Formula & Space group & Method & Total magnetic moment per formula unit [μB] \\
\hline
LaPt2Al2 & P4/nmm & DFT-PBEsol & 0.00 \\
β-FeSe & P4/nmm & r²SCAN+rVV10 & 0.00 \\
BaCaAs2O7 & P21/c & r²SCAN+rVV10 & 0.00 \\
NiCu & Pm-3m & DFT-PBE & 0.17 \\